{"compound": "rhombohedral Cs3 Pu1 S8 Sm3", "space_group": "R-3m", "method": "hybrid DFT (HSE06)", "remark": "4f levels left out", "computed E_g [eV]": 1.96}
{"compound": "Li6Cr2O7", "space_group": "P-1", "method": "r²SCAN+U", "E_form [eV atom⁻¹]": -2.18}